Calculations on HgTaSe2 (P-6m2, #187) with r2SCAN+rVV10 yield a formation energy per atom of -0.65 eV per atom. With DFT-r2SCAN, we obtain for CaCo2Ga3 (P6/mmm, #191) a formation energy per atom of -0.26 eV per atom. With DFT-PBEsol, we obtain for V2WO8 (P1) (P1 order with 75% unlike pairs) a formation energy per atom of -2.28 eV per atom. Calculations on YMgAu6 (C2/m) with DFT-r2SCAN yield a formation energy per atom of -0.55 eV per atom. Calculations on La5Sb4S (I4/m) with DFT-r2SCAN yield a formation energy per atom of -1.69 eV per atom. With DFT (LDA), we obtain for In3Al3Sb4As2 (P3m1, #156) (remark: doubtful: it includes the strain energy of another functional's geometry) a formation energy per atom of -0.15 eV per atom. With r2SCAN+rVV10, we obtain for Ge2ZrSnS2Se6 (P1, #1) a formation energy per atom of -0.56 eV per atom. With rev-vdW-DF2, we obtain for BiInS (C2/m) a formation energy per atom of -0.33 eV per atom.